Computed values

Within DFT-PBEsol, TiCrFe2Sb2 (I-42d, no. 122) is found to have a volume of the conventional unit cell of 379.2 Å³, a number of atoms in the cell of 24 and a volume per atom of 15.80 Å³.

Cs3LaAc2O6 (C2/m) was studied in DFT-r2SCAN, where its volume of the conventional unit cell (Z = 2) equals 535.9 Å³ and its volume per atom equals 22.33 Å³.

YRhAu2 (P4/mmm, no. 123) was studied in DFT-HSE06, where its volume of the conventional unit cell equals 72.19 Å³ and its number of formula units Z equals 1.

Within DFT-r2SCAN, Sc2Hf5ZrN8 (I4/mmm, no. 139) is found to have a volume of the conventional unit cell of 368.5 Å³ and a number of formula units Z of 2.

Cs4SnPb3F12 (Im-3m, no. 229) was studied in DFT-PBEsol, where its volume of the conventional unit cell equals 873.3 Å³ and its number of atoms in the cell equals 40.

In2SbP (P-4m2) was studied in DFT (LDA), where its volume of the conventional unit cell equals 116.4 Å³ and its number of atoms in the cell equals 4.

ZrSc7Sb4 (I-42m, no. 121) was studied in DFT-r2SCAN, where its volume of the conventional unit cell (24 atoms) equals 556.7 Å³ and its volume per atom equals 23.20 Å³.

Ba2CoCuN (P4/mmm, no. 123) was studied in DFT-PBEsol, where its volume of the conventional unit cell (5 atoms) equals 109.7 Å³ and its volume per atom equals 21.95 Å³.

MgLu2Ag (Fm-3m, no. 225) was studied in PBEsol+SOC, where its volume of the conventional unit cell (Z = 4) equals 367.0 Å³.

Within PW91, NbTiN2 (P-3m1, no. 164) is found to have a volume of the conventional unit cell (4 atoms) of 41.71 Å³ and a volume per atom of 10.43 Å³.

K2CdBr2Cl2 (C2/m) was studied in DFT-PBEsol, where its volume of the conventional unit cell equals 417.4 Å³ and its number of atoms in the cell equals 14.

HoPSeS3 (P-1, no. 2) was studied in r2SCAN+rVV10, where its volume of the conventional unit cell equals 291.2 Å³ and its number of formula units Z equals 2.

Within PET-OMAD-S (machine-learned potential), defect stannite ZnGa2S4 is found to have a volume of the conventional unit cell (Z = 2) of 283.6 Å³.

Within DFT (LDA), Sn2ZnN (C2/m, no. 12) is found to have a volume of the conventional unit cell of 136.7 Å³ and a number of atoms in the cell of 8.

Within r2SCAN+rVV10, ZnSnTe5 (I-4, no. 82) is found to have a volume of the conventional unit cell (Z = 2) of 458.9 Å³ and a volume per atom of 32.78 Å³.

Within DFT-r2SCAN, Ni2PtGa (P4/mmm, no. 123) is found to have a volume of the conventional unit cell of 49.96 Å³, a number of atoms in the cell of 4 and a volume per atom of 12.49 Å³.